DFT results

Crystal & Space group & Theory & Result \\
\hline
Ca2AgZn3 & Fmmm & DFT-r2SCAN & unit cell volume (48 atoms) 1060 Å³ \\
monoclinic Bi3O4Cl & C2/c & revTPSS & unit cell volume (32 atoms) 599.0 Å³; volume per atom 18.72 Å³ \\
tetragonal Nb4Ta5 & I4/mmm & DFT-PBEsol & unit cell volume 316.6 Å³; number of formula units Z 2; volume per atom 17.59 Å³ \\
perovskite CaRhO3 & Pnma & DFT-r2SCAN & unit cell volume (20 atoms) 225.4 Å³ \\
Sc2InSe & P63/mmc & DFT-HSE06 & unit cell volume 178.9 Å³; number of atoms in the cell 8 \\
ZnPbS2 & R-3m & DFT-PBEsol & unit cell volume (hexagonal axes) 244.2 Å³; number of formula units Z 3; volume per atom 20.35 Å³ \\
CaLaS2 & R-3m & PET-OMat-S (machine-learned potential) & unit cell volume (hexagonal axes) 292.2 Å³; number of formula units Z 3 \\
rhombohedral B2AsSb & R3m & PET-OMAD-S (machine-learned potential) & unit cell volume (hexagonal axes, 24 atoms) 376.8 Å³ \\
tetragonal CoZrSi2 & P4/mmm & PET-OMat-S (machine-learned potential) & unit cell volume (Z = 1) 57.19 Å³; volume per atom 14.30 Å³ \\
tetragonal Pb2RbBr5 & I4/mcm & DFT (LDA) & unit cell volume 941.4 Å³; number of formula units Z 4 \\
trigonal NpInPbCl6 & P-31c & r2SCAN+U & unit cell volume 625.1 Å³; number of formula units Z 2 \\
orthorhombic NbTaSi & Fmmm & r2SCAN+SOC & unit cell volume (24 atoms) 387.5 Å³; volume per atom 16.15 Å³ \\